Computed values

EAM (force field) predicts that orthorhombic AgCu [No. 51] has a volume of the unit cell of 59.62 Å³, a number of atoms in the cell of 4 and a volume per atom of 14.91 Å³.
r2SCAN-L predicts that NaGaO2 [R-3m] has a unit cell volume (hexagonal axes) of 148.5 Å³ and a number of formula units Z of 3.
DFT-LDA gives rocksalt strontium selenide a cell volume (8 atoms) of 231.0 Å³.
PET-OMat-S (machine-learned potential) gives orthorhombic Ni2TiSiGe [No. 42] a volume of the unit cell of 270.2 Å³, a number of formula units Z of 4 and a volume per atom of 13.51 Å³.